At the DFT (r2SCAN) level, caesium gadolinium sulfate (CsGd(SO4)2) in P-3 shows a mean Bader basin volume (Cs) of 37.0 Å³, a mean Bader basin volume (Gd) of 14.9 Å³, a mean Bader basin volume (S) of 3.5 Å³ and a mean Bader basin volume (O) of 17.9 Å³. At the r²SCAN+rVV10 level, RbAgCaCl4 in P2_1/m shows a mean Bader basin volume (Rb) of 27.8 Å³, a mean Bader basin volume (Ag) of 21.6 Å³, a mean Bader basin volume (Ca) of 13.6 Å³ and a mean Bader basin volume (Cl) of 31.6 Å³. At the DFT (r2SCAN) level, ZrAuGe in Pnma shows a mean Bader basin volume (Zr) of 15.1 Å³, a mean Bader basin volume (Au) of 21.8 Å³ and a mean Bader basin volume (Ge) of 17.7 Å³. According to DFT (r2SCAN), Ta2NbRh9 in P4/mmm has a mean Bader basin volume (Ta) of 12.1 Å³, a mean Bader basin volume (Nb) of 11.9 Å³ and a mean Bader basin volume (Rh) of 15.2 Å³. At the DFT (r2SCAN) level, RbTlCeF6 in P4_2nm shows a mean Bader basin volume (Rb) of 27.0 Å³, a mean Bader basin volume (Tl) of 32.3 Å³, a mean Bader basin volume (Ce) of 16.1 Å³ and a mean Bader basin volume (F) of 18.8 Å³. According to r²SCAN+U+rVV10, Mn2BrCl4 in Fdd2 has a mean Bader basin volume (Mn) of 11.3 Å³, a mean Bader basin volume (Br) of 32.3 Å³ and a mean Bader basin volume (Cl) of 28.3 Å³. According to DFT (r2SCAN), FeCuSn4 in I4/mcm has a mean Bader basin volume (Fe) of 14.0 Å³, a mean Bader basin volume (Cu) of 15.0 Å³ and a mean Bader basin volume (Sn) of 23.0 Å³. According to DFT (r2SCAN), Er2Mo2C3 in C2/m has a mean Bader basin volume (Er) of 14.7 Å³, a mean Bader basin volume (Mo) of 16.5 Å³ and a mean Bader basin volume (C) of 12.9 Å³. According to DFT (r2SCAN), Tb3ONSe2 in C2/m has a mean Bader basin volume (Tb) of 16.1 Å³, a mean Bader basin volume (O) of 14.0 Å³, a mean Bader basin volume (N) of 17.9 Å³ and a mean Bader basin volume (Se) of 33.3 Å³. At the DFT (r2SCAN) level, Pd12Ag3Sb in P4/mmm shows a mean Bader basin volume (Pd) of 15.7 Å³, a mean Bader basin volume (Ag) of 15.0 Å³ and a mean Bader basin volume (Sb) of 16.4 Å³. According to DFT (r2SCAN), Sc8IrIn2 in Immm has a mean Bader basin volume (Sc) of 15.0 Å³, a mean Bader basin volume (Ir) of 42.7 Å³ and a mean Bader basin volume (In) of 42.6 Å³. At the DFT (r2SCAN) level, Sc6As2Se3S in C2/m shows a mean Bader basin volume (Sc) of 11.2 Å³, a mean Bader basin volume (As) of 29.3 Å³, a mean Bader basin volume (Se) of 29.5 Å³ and a mean Bader basin volume (S) of 25.6 Å³. According to DFT (r2SCAN), CaNi2Ga5 in Immm has a mean Bader basin volume (Ca) of 14.3 Å³, a mean Bader basin volume (Ni) of 15.7 Å³ and a mean Bader basin volume (Ga) of 17.1 Å³. According to DFT (r2SCAN), Na6CdGe2 in C2/m has a mean Bader basin volume (Na) of 12.2 Å³, a mean Bader basin volume (Cd) of 40.3 Å³ and a mean Bader basin volume (Ge) of 60.5 Å³. According to r²SCAN+U+rVV10, NaPb2MnCl8 in P2/m has a mean Bader basin volume (Na) of 9.5 Å³, a mean Bader basin volume (Pb) of 23.0 Å³, a mean Bader basin volume (Mn) of 10.3 Å³ and a mean Bader basin volume (Cl) of 32.1 Å³. According to DFT (r2SCAN), Sc3Pd2Ag3 in P-62m has a mean Bader basin volume (Sc) of 11.2 Å³, a mean Bader basin volume (Pd) of 23.3 Å³ and a mean Bader basin volume (Ag) of 23.3 Å³.